Simulation summary

## ZnAgCr4Te8 (space group F-43m)
DFT (r2SCAN) results
remark: another spin order may be lower
total magnetic moment per formula unit: 11.50 μB

## RhPdAuIn2 (space group P2/m)
r2SCAN+rVV10 results
total magnetic moment per formula unit: 0.00 μB

## Ni2BiLaO6 (space group Pc)
r2SCAN+U results
total magnetic moment per formula unit: 0.00 μB

## MgLi2H4 (space group Pbam)
DFT (r2SCAN) results
total magnetic moment per formula unit: 0.00 μB

## HfNa2Se3 (space group C2/m)
HSE06+D3 results
total magnetic moment per formula unit: 0.00 μB

## Si2AsPCl2 (space group Pm)
r2SCAN+D4 results
total magnetic moment per formula unit: 0.00 μB

## HgMn3SeSTe2 (space group P3m1)
WC results
remark: another spin order may be lower
total magnetic moment per formula unit: 14.66 μB

## IrLiSi (space group Fdd2)
DFT (r2SCAN) results
total magnetic moment per formula unit: 0.00 μB

## VTiO4 (space group I4_1md)
WC results
total magnetic moment per formula unit: 1.00 μB

## Cu16CaSr7Si8Se32 (space group P1)
r2SCANh results
total magnetic moment per formula unit: 0.00 μB

## ZnRbP3O9 (space group R3)
DFT (r2SCAN) results
total magnetic moment per formula unit: 0.00 μB

## Bi16PbBa9O34 (space group P1)
DFT (r2SCAN) results
total magnetic moment per formula unit: 0.00 μB